Computed values

With DFT-r2SCAN, we obtain for Y6C2Te3Se (space group C2/m) a reflectance at 450 nm of 28 %, a reflectance at 550 nm of 31 %, a reflectance at 633 nm of 33 % and a reflectance at 650 nm of 32 %. Calculations on KBiHg2F8 (potassium bismuth mercury fluoride) (space group Pmmm) with DFT-r2SCAN yield an EFG tensor eigenvalue Vzz for K of 1.59 ×10²¹ V/m², a η of the EFG at K of 0.43, a magnitude of e²qQ/h at the K site of 2.31 MHz, a highest ν_NQR(K) of 1.19 MHz and an EFG tensor eigenvalue Vzz for Bi of 15.7 ×10²¹ V/m². Calculations on SrCu4Sn2 (space group I4/mcm) with DFT-r2SCAN yield a √⟨u_c²⟩ of Sr at 298 K of 0.111 Å, a r.m.s. amplitude of thermal vibration of Sr transverse to the c-axis at T = 298 K of 0.099 Å, a √⟨u_c²⟩ of Cu at 298 K of 0.087 Å, a r.m.s. amplitude of thermal vibration of Cu transverse to the c-axis at T = 298 K of 0.121 Å, a √⟨u_c²⟩ of Sn at 298 K of 0.080 Å and a r.m.s. amplitude of thermal vibration of Sn transverse to the c-axis at T = 298 K of 0.100 Å. Calculations on Li2BeSiS4 (space group I-4) with DFT-r2SCAN yield a square root of the per-axis mean-square displacement (MSD) of Li at 0 K of 0.092 Å, a square root of the per-axis mean-square displacement (MSD) of Be at 0 K of 0.070 Å, a square root of the per-axis mean-square displacement (MSD) of Si at 0 K of 0.048 Å and a square root of the per-axis mean-square displacement (MSD) of S at 0 K of 0.053 Å. Calculations on intermetallic La2MgAg3Sn4 (space group P-4m2) with DFT-r2SCAN yield a CIELAB lightness L* of 77, a CIELAB a* of 1, a CIE b* of 0.00 and a chroma C* of 1. Calculations on intermetallic Ti4CuZn (space group P4/mmm) with DFT-HSE06 yield an electronic density of states near the Fermi level (within about 0.2 eV) of 0.482 states/eV per atom. Calculations on a two-dimensional (2D) nanosheet of Hf2ZrTaS8 (hafnium zirconium tantalum sulfide) (space group C2/m) (1 layer) with r2SCAN+D3(BJ) yield a cleavage energy Ecl of 0.37 J m⁻². With DFT-r2SCAN, we obtain for Hf2NbC3 (space group P-3m1) a bulk modulus K of 269 GPa. Calculations on Ba2LaNbO6 (barium lanthanum niobium oxide) (space group C2/m) (+1% uniaxial strain along [100]) with LC-ωPBE yield a wavenumber of the lowest-lying optical phonon at the Brillouin zone centre (negative if imaginary) of 43.24 cm-1. Calculations on Zr2TiSn2Se10 (zirconium titanium tin selenide) (space group C2/m) with PET-OMAD-S (machine-learned potential) (remark: doubtful: it includes the strain energy of another functional's geometry) yield a formation enthalpy of -0.87 eV/atom. Calculations on Zn on the Mg site (Zn_Mg) in Mg3ZnS4 (magnesium zinc sulfide) (space group P-43m) with r2SCAN with HSE06 band edges yield a (+/0) thermodynamic transition level above the valence band edge of 0.07 eV and a (+/0) thermodynamic transition level below the conduction band edge of 4.03 eV. Calculations on Sn4WSe10 (space group R3m) with rVV10 yield an electronic density of states near the Fermi level (within about 0.4 eV) of 0.432 states/eV per atom.